DFT results

Crystal	Symmetry	Theory	Result
CsRbCa2Sb2	P4mm, no. 99	GGA-PBEsol	unit-cell volume 244.4 Å³; number of formula units Z 1; volume per atom 40.73 Å³
Ta5Cr	P4/mmm, no. 123	r2SCAN+rVV10	unit-cell volume 100.8 Å³; number of atoms in the cell 6
lonsdaleite-type elemental tin	-	r²SCAN	unit-cell volume (4 atoms) 141.4 Å³; volume per atom 35.34 Å³
InBAsSb	Pmm2, no. 25	r²SCAN	unit-cell volume (4 atoms) 91.41 Å³